DFT results

formula; symmetry; system; functional; remark; net spin moment [Bohr magnetons per atom]
TaNiPd6; I4/mmm; -; r2SCAN meta-GGA; -; 0.00
Zn2GeVP4; I-4; using the Zn2GeSiP4 cell parameters; r2SCAN meta-GGA; -; 0.12
La3MnPd12; P4/mmm; -; r2SCAN meta-GGA; -; 0.00
Ta2Nb5V; I4/mmm; -; r2SCAN meta-GGA; -; 0.00
Sr2(SeO4)2·H2O; P3121; -; r2SCAN meta-GGA; -; 0.00
HfCoPdAl; F-43m; -; r2SCAN meta-GGA; -; 0.00
Sc2BC2; I4/mmm; -; optB86b-vdW; -; 0.00
Sc2Ni3Al9; C2/c; -; r2SCAN meta-GGA; -; 0.05
tetragonal Mo5Si3; I4/mcm; -; revPBE; -; 0.00
Sm2PdO4; P21/c; -; r2SCANh; 4f moments left out; 0.00
Ta3MoFe8; R3m; -; r2SCAN meta-GGA; -; 1.52
Hg2ZnIn6P5S4; I-4m2; -; r2SCAN+rVV10; -; 0.00
CsZn4As3; P4/mmm; -; r2SCAN+rVV10; -; 0.00
Sr3Bi2V3O14; P-1; -; r2SCAN meta-GGA; -; 0.00
PtTi3Te6; R-3; -; r2SCAN meta-GGA; -; 0.00
FeSb3(PO4)6; R3; -; r2SCAN+U; -; 0.15